First-principles data

DFT-r2SCAN run on Ca2ZnHfS5 (Cmc21, no. 36) finished: shear modulus G = 29.9 GPa, modulus of elasticity = 73.9 GPa, Poisson's ratio ν = 0.24, ρ = 4.18 g/cm3, inverse volume compressibility = 43.1 GPa, universal anisotropy index A^U = 0.81
DFT-r2SCAN run on ZnZr4S8 (R-3m) finished: shear modulus G = 25.9 GPa, modulus of elasticity = 65.3 GPa, Poisson's ratio ν = 0.26, ρ = 4.05 g/cm3, inverse volume compressibility = 40.8 GPa, universal anisotropy index A^U = 2.8